DFT results

SnNiF4 in C2
functional: DFT-HSE06
calculated band gap: 4.06 eV

MnIBr in P21/c
functional: r²SCAN+U+rVV10
energy cost of exfoliation per unit area (ΔE_exf): 11.9 meV/Å²
exfoliation energy: 55 meV atom⁻¹
monolayer IP: 6.41 eV

Y8GeSe4S3 in R-3m
functional: DFT-r2SCAN
volume per atom: 23.1 A^3/atom

Nb2ScB4 in Immm
functional: DFT-r2SCAN
unscreened Drude plasma frequency ħω_p: 4.58 eV
smallest eigenvalue of the unscreened plasma frequency tensor: 3.40 eV
lowest plasmon frequency: 21.78 eV
fraction of incident sunlight absorbed by an opaque specimen: 47 %
VLT (10 nm film): 24 %
energy width ΔE of the hyperbolic window: 0.00 eV

GaMg2Li in Fm-3m, isolated Al impurity
functional: DFT-r2SCAN
remark: it replaces Ga; with a chemical potential of -0.6 eV for the replaced atom
enthalpy of dissolution of the solute from its elemental form: -0.07 eV

RuMoTaTi in F-43m
functional: DFT-r2SCAN
real part of the dielectric function at 633 nm: 7.8
imaginary dielectric function ε2(633 nm): 40

PtPdCaSr in Amm2
functional: DFT-r2SCAN
plasma frequency ωp: 1.41 eV
rms electron group velocity at EF: 3.12 ×10⁵ m/s
λ × ρ0: 95.5 ×10⁻¹⁶ Ω m²
lowest plasma frequency ωp: 1.05 eV
largest intraband plasma frequency: 1.89 eV
figure of merit ρλ along the optimal transport axis: 55.9 ×10⁻¹⁶ Ω m²

La2AuO4 in Cmce
functional: DFT-HSE06
bandgap calculated with spin–orbit coupling (SOC): 0.00 eV

UScCsSe5 in Cmcm
functional: r²SCAN+rVV10
E_hull: 0.0 meV atom⁻¹
atomization energy per atom: 4.65 eV per atom
density ρ: 5.86 g/cm3
energy of formation including the spin-orbit interaction: -1.583 eV per atom

Ni4Au5 in C2/m
functional: EAM (force field)
GH: 33.48 GPa
Hill-averaged Young's modulus: 93.28 GPa
Poisson's ratio (Hill): 0.393
polycrystalline longitudinal elastic wave velocity vl: 3.500 km/s
aggregate shear-wave velocity VS: 1.469 km/s
elastic Debye temperature θD: 202.8 K

FrAlS3 in P21/c
functional: r²SCAN+rVV10
Al 3p PDOS per atom integrated over occupied states: 1.6
S 3p PDOS per atom integrated over occupied states: 4.7
occupied S 3p band center relative to the valence band maximum: -2.45 eV

Y2TiO3(O2)2 in Pnma
functional: r²SCAN+rVV10
density ρ: 4.89 g/cm3
energy above the lowest-energy combination of other phases: 58 meV atom⁻¹
atomization energy per atom: 6.34 eV per atom

CdHg3S4 in I-42m, Li_Hg, site 4d at 0 0.5 0.25, in the growth that favours it most
functional: r²SCAN+rVV10 with HSE06 band edges
E_form (EF at midgap): 0.42 eV

SnCo4Hf in F-43m
functional: DFT-r2SCAN
wavelength of the dip in reflectivity: 460 nm
reflectance R(λ_dip): 52 %

Pnma PtGe(101) on P6/mmm VB2(10-11)
functional: r²SCAN+rVV10
ideal work of separation: 2.53 J/m2
shortest nearest-neighbor distance across the interface: 2.06 angstrom
Φ(PtGe) − Φ(VB2): 0.256 eV

Sc2RuGa3 in R-3m
functional: DFT-r2SCAN
rigidity modulus: 72.0 GPa
modulus of elasticity in tension: 181 GPa
transverse contraction ratio: 0.26
density ρ: 6.66 g/cm3
B: 125 GPa
universal anisotropy: 0.37

GaCo4Lu in F-43m
functional: SevenNet-0 (machine-learned potential)
lowest zone-center optical phonon frequency (negative if imaginary): 98.60 1/cm

InZnY2 in P4/mmm
functional: DFT-HSE06
remark: doubtful: it includes the strain energy of another functional's geometry
ΔHf: -0.52 eV per atom

SrSe2 in C2/c
functional: r²SCAN+rVV10 shifted to the HSE06 gap
refractive index n (λ → ∞): 2.77
clamped-ion dielectric permittivity ε(∞): 7.65
refractive index n (λ = 589 nm): 3.97
long-wavelength Δn: 1.355
optical birefringence at 589 nm: 3.401
direct absorption onset at α = 1 μm⁻¹: 1.81 eV

Zn2Cd2MgO5 in R3m
functional: PET-MAD-S 1.6 (machine-learned potential)
volume per atom: 13.5 A^3/atom

Bi contact on β-Ga2O3(001)
functional: DFT-r2SCAN
interfacial energy: 1.39 J/m2

GaAl2P3 in R3
functional: GFN1-xTB (tight binding)
lowest zone-center optical phonon frequency (negative if imaginary): 85.02 1/cm

amorphous Y50Ti26Al24 oxide
functional: DFT-r2SCAN
remark: a learned potential made the glass
total dielectric constant (electronic + ionic): 18.400

tetragonal MgAs4(100) with an orthorhombic Fe3C(011) overlayer
functional: r²SCAN+rVV10
shortest nearest-neighbor distance across the interface: 2.31 angstrom
interfacial dipole: -0.307 eV